Simulation summary

Formula, Space group, System, Functional, Remark, Result
K2BiScSe4 (potassium bismuth scandium selenide), P2/m, -, r²SCAN+rVV10 shifted to the HSE06 gap, -, calculated E_onset − E_g 0.41 eV; optical absorption edge at 10 μm⁻¹ (direct transitions only) 2.95 eV; direct absorption coefficient at 589 nm 0.00 per μm; photovoltaic efficiency limit of a 0.5 μm film from direct optical transitions 6.8 %
NiPd3Si8, Pm-3m, -, r2SCAN meta-GGA, -, volumetric mass density 5.465 g/cm3; average nearest-neighbor distance 2.397 Å; length of lattice vector a 5.679 Å; mean interatomic distance between nickel and its 8 nearest neighbouring atoms 2.365 Å; mean interatomic distance between palladium and its 8 nearest neighbouring atoms 2.492 Å
CuPdRh2O6 (copper palladium rhodium oxide), Cmmm, -, r2SCAN meta-GGA, -, asymptotic Curie temperature 142 K
Ni(110) on a Li3N(10-10) substrate, -, -, r²SCAN+rVV10, this method failed a lab check: work of separation, work of separation (WoS) 2.01 J m-2
intermetallic Ag4Zn2Al5, C2/m, -, r2SCAN meta-GGA, -, "ħω_p 5.56 eV; v_F,rms 9.95 ×10⁵ m/s; interconnect figure of merit ρλ 17.1 ×10⁻¹⁶ Ω m²; ω_p,min 5.19 eV; ω_p,max 6.13 eV; resistivity × MFP along the best axis 15.1 ×10⁻¹⁶ Ω m²"
CsCeCo2Cl8, R-3, -, r²SCAN+U+rVV10, -, hull distance 77 meV/atom; volumetric mass density 3.33 g/cm3
manganese selenide, I-4m2, -, PBEsol+DMFT, -, largest paramagnetic-state d-shell local moment at long times 4.814 μB; largest unscreened (instantaneous) d-shell local moment 4.832 μB
InAs/In0.8125Al0.1875As0.9375P0.0625 heterojunction on a (110) InAs substrate, -, -, HSE06+SOC, -, conduction band offset E_c(second layer) − E_c(first layer) 0.194 eV; valence band offset E_v(first layer) − E_v(second layer) 0.067 eV; calculated band gap of the first layer 0.300 eV; calculated band gap of the second layer 0.561 eV
intermetallic Mg3IrIn, P21/m, -, r2SCAN meta-GGA, -, "ħω_p 4.79 eV; v_F,rms 6.58 ×10⁵ m/s; interconnect figure of merit ρλ 14.9 ×10⁻¹⁶ Ω m²; ω_p,min 3.82 eV; ω_p,max 5.75 eV; resistivity × MFP along the best axis 10.7 ×10⁻¹⁶ Ω m²"
ordered RbI0.6Br0.4, C2/m, -, r²SCAN+rVV10, -, "calculated direct gap E_g,dir with spin-orbit coupling included 4.05 eV"
intermetallic ScZr2Co(110) slab, Pnma, film 7.6 angstroms in thickness, r2SCAN meta-GGA, -, electronic density of states near the Fermi level (within about 0.2 eV) 1.214 states/eV per atom
Mg5O6H2, R-3m, -, "the RPA on parting layers (on PBEsol's orbitals, with r²SCAN+rVV10's spacing and relaxation)", -, E_exf (RPA) 18.8 meV/Å²